DFT results

formula  space group  theory  result
monoclinic C$_6$H$_9$ClN$_2$O$_6$S  P2$_1$, #4  r2SCAN+rVV10 shifted to the HSE06 gap  refractive index at 589 nm (at 26° from a) 1.69; refractive index at 589 nm (along b) 1.72; refractive index at 589 nm (at 22° from c) 1.84
cubic ZnRuCrNb  F-43m, #216  r²SCAN  volume 14.6 Å³ per atom